First-principles data

Formula & Space group & Theory & ΔE$_{ads}$(OH) at the HSE06 level [eV] \\
\hline
monoclinic Ag1 B1 O2(010) slab & Cc & the study of adsorption in HSE06 (starting from r2SCAN's structures) & 1.78 \\